First-principles data

NbRuSi (Pnma) by DFT (r2SCAN) -> colour parameter L* 79, a* -1, CIELAB b* 3, CIELAB chroma 3
CaNi5P2 (Immm) by DFT (r2SCAN) -> J$_s$ 0.065 T, Fermi-level spin polarization -9 %
Ba3 Cu1 O6 Pt1 (C2/c) by DFT (r2SCAN) -> elastic constant C$_{44}$ 43.6 GPa, elastic constant C$_{55}$ 64.2 GPa, elastic constant C$_{66}$ 36.4 GPa, elastic constant C$_{15}$ 9.7 GPa, elastic constant C$_{25}$ -8.2 GPa, elastic constant C$_{35}$ -2.3 GPa
Ca1 Cu1 La1 Pt1 (Amm2) by DFT (r2SCAN) -> nearest-neighbour bond length d(Pt–Cu) 2.68 Å, nearest-neighbour bond length d(La–Pt) 3.05 Å, nearest-neighbour bond length d(Ca–Cu) 3.07 Å
NaPu5Br12 (C2/m) by r2SCAN+rVV10 -> transport spin polarisation 100 %
Bi1 In3 Te2 (I4/mmm) by the Boltzmann equation for a metal (r2SCAN, scaled by Ziman's formula, with PBEsol's spin-orbit correction) -> phonon contribution to the resistivity at 77 K from Ziman's formula with the r2SCAN functional and any spin-orbit coupling (SOC) correction 6.68 micro-ohm cm
Ca6TiO8 (Fm-3m) by DFT-PBEsol -> minimum optical phonon frequency ω$_{min}$ at the Γ point (imaginary modes negative) 126.7 cm^-1, mean electronic dielectric constant ε$_∞$ 3.892, lattice thermal conductivity (κ$_{xx}$ + κ$_{yy}$ + κ$_{zz}$)/3 at 300 K 7.505 W m⁻¹ K⁻¹, average lattice thermal conductivity of the isotopically pure crystal at 300 K 7.566 W m⁻¹ K⁻¹, directionally averaged long-wavelength refractive index 1.973, double refraction (n$_e$ − n$_o$) 0.000
Al3 Ga2 Sc2 (C2/m) by DFT (r2SCAN) -> interband part of Im ε(ω) at a photon energy of 0.5 eV 70, interband part of Im ε(ω) at a photon energy of 0.75 eV 48, interband part of Im ε(ω) at a photon energy of 1 eV 36, interband part of Im ε(ω) at a photon energy of 1.25 eV 28, interband part of Im ε(ω) at a photon energy of 1.5 eV 25, interband part of Im ε(ω) at a photon energy of 2 eV 22
Cd1 Mg2 S3 (Fdd2), interstitial S (S$_\text{i}$), under the most favorable growth conditions for the defect by r2SCAN with HSE06 band edges -> formation energy for E$_F$ in the middle of the band gap 1.41 eV
scheelite-type HfSiO$_4$ by DFT (r2SCAN) -> average electron effective mass 5.30 m0
As2 Ge1 Mg1 (I$\bar{4}$2d) by ensemble Monte Carlo (on r2SCAN's valleys corrected by HSE06) -> relative decrease in electron velocity between the peak-velocity field and twice that field 39 %, electron peak velocity v$_{peak}$ 1.27 10⁷ cm/s, applied field needed to bring electrons to 90% of their highest drift velocity 4.9 kV/cm, μ$_e$ along the field (Monte Carlo) 3400 cm²/Vs, electric field at peak electron drift velocity 7.0 kV/cm, average carrier energy for electrons under a 100 kV/cm applied field 0.321 eV
C1 K3 O8 V1 (Cm) by DFT (r2SCAN) -> max. EO coefficient r$_{ij}$ 5.70 pm/V, largest product of the cubed refractive index and the Pockels coefficient 23.9 pm/V, maximum electro-optic figure of merit n³r/ε (ε along the field) 2.92 pm/V
Bi1 P2 Te3 Y6 (C2/m) by r2SCAN+rVV10 -> density of states at the Fermi level 0.28 per eV per atom
UTa2OS6Cl6 (P-1) by r2SCAN+rVV10 -> net spin moment 0.12 μ_B/atom
Bi2CuSbO6 (P21/c), interstitial H, in the growth that favours it most by r2SCAN with HSE06 band edges -> formation energy at the VBM for charge state +1 -0.67 eV, formation energy at the VBM for charge state -1 3.55 eV
Al4 Au1 Pd1 (P4/mmm) by DFT (r2SCAN) -> palladium 4d density of states at the Fermi energy per eV per palladium atom 0.13, gold 5d density of states at the Fermi energy per eV per gold atom 0.070, aluminum 3p density of states at the Fermi energy per eV per aluminum atom 0.38
MgBr$_2$(0001)/YCuS$_2$(100), fit 2 by r2SCAN+rVV10 -> work of separation per unit area 0.163 J/m^2, closest atomic contact across the interface 3.34 Å, interface dipole (ID) -0.103 eV
Al3 Cu1 Pd1 (Cmc2$_1$) by DFT (r2SCAN) -> 4d-projected electron count per Pd site in the occupied bands 9.3, palladium 4d band centre (filled states only, Fermi level at zero) -4.68 eV, 3d-projected electron count per Cu site in the occupied bands 9.7, copper 3d band centre (filled states only, Fermi level at zero) -4.21 eV, 3p-projected electron count per Al site in the occupied bands 2.3, aluminum 3p band centre (filled states only, Fermi level at zero) -4.65 eV
F8 Ge2 W1 (P$\bar{1}$) by r2SCAN+U+rVV10 -> electron effective mass along a direction 16° from [101] 5.8 m0, electron effective mass along a direction 20° from [110] 21 m0
Li2Hg2PSb (R3m), -1.5% uniaxial strain along [1-100] by BLYP -> theoretical band-gap energy 0.00 eV
C$_6$H$_8$N$_{10}$ (P2$_1$/c) by r2SCAN+rVV10 shifted to the HSE06 gap -> refractive index n (λ → ∞) 1.79, optical dielectric constant 3.21, optical constant n at 589 nm 1.84, long-wavelength birefringence 0.430, 589 nm birefringence 0.482, Abbe's number 20
Ba3SrTa2O9 (P-3m1), (01-11) surface, ending in BaO over Ba, from the bulk band edges by DFT (r2SCAN) -> surface electron affinity (EA) -0.15 eV
Ba2 Se1 Te1 (Pmmn), holes by r2SCAN with spin–orbit coupling -> thermoelectric power (TEP) at 900 K with doping of 1e+18 per cubic centimetre 686 μV/K, thermoelectric power (TEP) at 900 K with doping of 1e+19 per cubic centimetre 488 μV/K, thermoelectric power (TEP) at 900 K with doping of 1e+20 per cubic centimetre 296 μV/K, thermoelectric power (TEP) at 900 K with doping of 1e+21 per cubic centimetre 130 μV/K
C4 Ir1 Sr3 (C2/m) by DFT (r2SCAN) -> density of states at the Fermi level 0.29 per eV per atom
Cu1 S2 Sc1 (P3m1), Sc vacancy (V$_\text{Sc}$), under the most favorable growth conditions for the defect by r2SCAN with HSE06 band edges (remark: further charges may be stable) -> formation energy at the VBM for charge state +1 2.35 eV, formation energy at the VBM for charge state -1 3.23 eV, formation energy at the VBM for charge state -3 3.56 eV
ζ-Fe2N-type W$_2$C by DFT (r2SCAN) -> elastic constant C$_{11}$ 550 GPa, elastic constant C$_{12}$ 266 GPa, elastic constant C$_{13}$ 287 GPa, elastic constant C$_{22}$ 567 GPa, elastic constant C$_{23}$ 195 GPa, elastic constant C$_{33}$ 570 GPa
C11H16Cl2HgN4 (P-1) by r2SCAN+rVV10 -> average electron effective mass 4.10 m0
Co1 Ge1 Sr2 (R3m), ε_[0001] = +2%, uniaxial by r2SCAN+rVV10 -> average DOS within approximately ±0.2 eV of the Fermi level 0.986 states/eV per atom, ΔE vs. the undeformed cell 1.619 meV/atom, σ$_{uniaxial}$ (tensile > 0) 0.862 GPa
Au1 Cu5 (100) surface (Cmmm), 5.5 Å thick film by DFT (r2SCAN) -> work function Φ 4.68 eV
S1 Se2 Te1 Zn4 (Cm), under uniaxial strain of +2.4% in the [010] direction, other dimensions fixed by DFT (r2SCAN) -> ΔE vs. the undeformed cell 4.053 meV/atom, σ$_{uniaxial}$ (tensile > 0) 2.360 GPa
Hf1 P4 Pd4 Zr2 (Pm) by DFT (r2SCAN) -> density of states at the Fermi level 0.10 per eV per atom
orthorhombic perovskite LaGaO$_3$, Ga-on-La antisite defect (Ga$_\text{La}$), under the most favorable growth conditions for the defect by r2SCAN with HSE06 band edges -> formation energy for E$_F$ in the middle of the band gap 2.10 eV